Calculated properties

tetragonal La₂Au₃InGe₄ (P-4m2) was studied in r2SCAN, where its nearest neighbours (Au–Ge) equals 2.49 Å, its nearest neighbours (In–Ge) equals 2.73 Å and its nearest neighbours (La–Ge) equals 3.39 Å. Within PBEsol, orthorhombic Ti₂Mo₂SiB₆ (Cmmm) is found to have a theoretical band gap of 0.00 eV. Within r²SCAN and HSE06, Y4CuO7 (C2/m) is found to have a highest polar longitudinal frequency of 684 cm-1. Holes in Ca2MgAsP (Cmc21) was studied in HSE06 + spin-orbit coupling, where its Seebeck coefficient at 900 K (doping 1e+18 per cm³) equals 708 μV/K, its Seebeck coefficient at 900 K (doping 1e+19 per cm³) equals 510 μV/K, its Seebeck coefficient at 900 K (doping 1e+20 per cm³) equals 316 μV/K and its Seebeck coefficient at 900 K (doping 1e+21 per cm³) equals 149 μV/K. Within r²SCAN with HSE06 band edges, interstitial O in pseudowollastonite-type BaGeO3 (C2/c) is found to have an emission width at 300 K (electron capture at charge +1) of 0.78 eV. A neutral Br vacancy (next to 1 Ca and 2 Pb) in a sheet of CaPb2Br6 (27-atom cell) was studied in PBEsol (remark: doubtful), where its electron affinity equals 4.35 eV. Within r2SCAN, a neutral Se vacancy in stannite Cu2MnSnSe4 (I-42m) (Se-rich) is found to have a formation energy of 2.07 eV. orthorhombic TaW₅Nb (Fmm2) was studied in r2SCAN, where its formation energy equals -0.06 eV per atom. Within LDA, cubic Li₃Ga (Fm-3m) is found to have a lowest optical phonon at the zone centre (negative if imaginary) of 214.2 cm⁻¹. rhombohedral Y₂MgIrO₆ (R3) was studied in r2SCAN, where its formation energy equals -2.73 eV per atom. Within HSE06, neutral Crᵢ in monoclinic RbScCr₂O₈ (C2/m) (36-atom cell) (remark: doubtful: the cell isn't fully relaxed) is found to have a theoretical widest gap near the Fermi level of 2.092 eV, a theoretical gap between filled and empty levels of 2.092 eV, a net spin moment of the cell of 6 μB and a largest spin moment on one atom of 2.562 μB. Within r2SCAN, rhombohedral CaSnF₆ (R-3) is found to have a formation energy of -3.33 eV per atom. triclinic C₈H₂₈Cl₈N₄O₂Sn (P-1) was studied in r²SCAN+rVV10, where its volume equals 10.1 Å³ per atom. Within r2SCAN, monoclinic cerium(III) carbodiimide (C2/m) is found to have a magnetic moment of 0.18 μB per atom. Within r2SCAN, tetragonal Sr₂Au₄Sn₃Sb (P-4m2) is found to have a mean Bader charge (Sr) of 1.47 e, a mean Bader charge (Au) of -0.98 e, a mean Bader charge (Sn) of 0.32 e and a mean Bader charge (Sb) of 0.01 e. Within r²SCAN+rVV10, monoclinic Au₂SeCl₆ (C2/c) is found to have an energy above hull of 71 meV/atom, a cohesive energy of 2.40 eV/atom, a density of 4.87 g/cm³ and a formation energy with spin-orbit coupling of -0.366 eV/atom.